DFT results

CrTa2SeS5 in Cm was studied in r²SCAN+rVV10, where its d(log moment)/d(log volume) equals 0.58 and its bulk modulus of elasticity equals 34.5 GPa. CaNiPd in Imma, no. 74 was studied in DFT (r2SCAN), where its d(log moment)/d(log volume) equals 6.51 and its bulk modulus of elasticity equals 102 GPa.